Calculated properties

Q: What does r2SCAN give for Co5Al6 (Immm) (remark: the magnetic order is undecided)?
A: The magnetic moment per formula unit is 0.00 μB.

Q: What does PBE0 give for Pb2(VO)3(SeO3)5 (Pnma) (remark: in its own antiferromagnetic order)?
A: The total magnetic moment is 0.00 μB per formula unit.

Q: What does r2SCAN+rVV10 give for ZrS2 (P63/mmc)?
A: The magnetic moment per formula unit is 0.00 μB.

Q: What does r2SCAN give for Sr3Er2O6 (R-3c, #167) (remark: 4f moments left out)?
A: The magnetic moment is 0.00 μB per formula unit.

Q: What does PBEsol give for UPt2P2 (P4/nmm, #129) (remark: doubtful; another spin order may be lower)?
A: The magnetic moment is 2.48 μB per formula unit.

Q: What does SCAN+rVV10 give for SrMnAl6 (P4/mmm, #123) (remark: another spin order may be lower)?
A: The total spin moment per formula unit is 2.99 μB.

Q: What does rev-vdW-DF2 give for aluminum oxide bromide (Pmmn, #59)?
A: The magnetic moment is 0.00 μB per formula unit.

Q: What does r2SCAN give for strontium nitride bromide (R-3m, #166)?
A: The total magnetic moment per formula unit is 0.00 μB.